Calculations on CsRbO2 (Pmmn, No. 59) with r2SCAN, of the electrons alone, at long wavelengths yield an optical refractive index of 1.667 and a refractive index anisotropy (Δn) of 0.065.
With DFT (r2SCAN), we obtain for BaLaMgTaO6 (P21/m, No. 11) a volume of 13 Å^3/atom.
With DFT (r2SCAN), we obtain for LiBe6H13 (C2/c, No. 15) a volume of 8 Å^3/atom.
With r2SCAN+rVV10, against HSE06's band edges, we obtain for H in an interstitial position in CsCu2NbTe4 (Pma2, No. 28) a donor ionization energy of 1.08 eV, an acceptor transition level relative to the valence band maximum of 1.04 eV and a deepest defect transition level, from the nearer of the VBM and CBM of 0.59 eV.
With MS2, we obtain for MgCu2Ge (Fm-3m, No. 225) a formation energy per atom of 0.0 eV per atom.
With DFT (r2SCAN), we obtain for MgMnInS4 (Imma, No. 74) a volume of 21 Å^3/atom.
Calculations on Cu2GaS2Br (I-4m2, No. 119) (gap: HSE06, wavelength: 589, thickness: 500) with PBE with spin-orbit coupling, by independent particles and with the shift to HSE06's gap yield an independent-particle electronic dielectric constant ε∞ with SOC of 6.60.
Calculations on Sc2HfSe4 (C2/m, No. 12) with r2SCAN+rVV10 yield a volume of 23 Å^3/atom.
Calculations on a 2D sheet of Au2SO4 (Fddd, No. 70) (2 monolayers) with PBE+D3(BJ) yield a cleavage energy Ecl of 0.3 J/m2.
With DFT-PBE, we obtain for HoCr2Fe4As6 (Cmcm) a formation energy per atom of -0.2 eV per atom.
With MACE-MPA-0 (machine-learned potential), we obtain for SrCd4 (I4/mmm, No. 139) a lowest ω_opt(Γ) (< 0 if imaginary) of 47.90 cm^-1.
Calculations on Mg3ZnSe4 (P-43m, No. 215) with DFT-PBEsol yield a volume of 25 Å^3/atom.